Calculated properties

compound, space group, system, functional, result
orthorhombic Br3CsPb, -, -, PBE0, elastic constant C33 21.5 GPa; elastic constant C44 5.4 GPa; elastic constant C66 6.5 GPa
BCd3N3, P4/mmm, -, WC, elastic constant C33 181.9 GPa; elastic constant C44 23.61 GPa; Poisson's ratio (Hill) 0.368; longitudinal sound speed in the polycrystalline material 4.915 km s⁻¹; polycrystalline shear wave velocity 2.243 km s⁻¹; θD^el 317.5 K
rock-salt CaTe, Fm-3m, -, r²SCAN+D3, elastic constant C33 97.4 GPa; elastic constant C44 21.0 GPa; elastic constant C66 21.0 GPa
Au6NiBi intermetallic, P4/mmm, in the Pd6NiBi lattice, DFT-HSE06, elastic constant C33 288.6 GPa; elastic constant C44 52.39 GPa; Poisson's ratio (Hill) 0.430; longitudinal sound speed in the polycrystalline material 4.028 km s⁻¹; polycrystalline shear wave velocity 1.407 km s⁻¹; θD^el 190.0 K